Computed values

Compound  Space group  Functional  Result
3R-MoSeS  R3m  r2SCAN+rVV10  molar heat capacity at constant volume at 50 K 10.5 J/(mol K); molar heat capacity at constant volume at 100 K 31.5 J/(mol K); molar heat capacity at constant volume at 200 K 56.7 J/(mol K); molar heat capacity at constant volume at 298 K 65.4 J/(mol K); molar heat capacity at constant volume at 600 K 72.3 J/(mol K); molar heat capacity at constant volume at 1000 K 73.8 J/(mol K)
cubic Sc3BSb  Pm-3m  DFT-r2SCAN  energy above hull (E_hull) 59 meV atom⁻¹; cohesive energy per atom 4.92 eV per atom; N(EF) 0.51 per eV per atom; unenhanced Sommerfeld coefficient γ 6.00 mJ/(mol K²); crystallographic density Dx 4.48 g/cc; DFT+SOC formation energy -0.750 eV per atom